We ran r2SCAN meta-GGA on TaFe2Te4 (I-42m, tetragonal) and found that its unit cell volume is 441.6 Å³ and its number of atoms in the cell is 14.

We ran PET-OMAD-S (machine-learned potential) on Sr2N (R-3m, rhombohedral) and found that its volume of the unit cell (hexagonal axes) is 274.6 Å³ and its number of atoms in the cell is 9.

We ran PET-OMat-S (machine-learned potential) on Ca4PtPd (C2/m) and found that its volume of the unit cell is 391.5 Å³, its number of formula units Z is 2 and its volume per atom is 32.62 Å³.

We ran MACE-MPA-0 (machine-learned potential) on AlYO3 (P3m1, trigonal) and found that its conventional cell volume is 65.43 Å³ and its number of formula units Z is 1.

When TiSc3C2Se2 (P3m1, trigonal) is calculated with r2SCAN meta-GGA, the unit cell volume is 124.3 Å³ and the number of formula units Z is 1.

We ran PET-OMat-S (machine-learned potential) on Co6NbGe3Si3 (P6mm, hexagonal) and found that its volume of the unit cell (Z = 1) is 162.2 Å³.

We ran DFT (PBEsol) on Mo2WNbTa2 (Cmm2, orthorhombic) and found that its unit-cell volume (12 atoms) is 196.6 Å³.

When Mo8Be4Li5Si12N32 (C2/m, monoclinic) is calculated with r2SCAN+rVV10, the volume of the conventional unit cell is 1171 Å³, the number of atoms in the cell is 122 and the volume per atom is 9.600 Å³.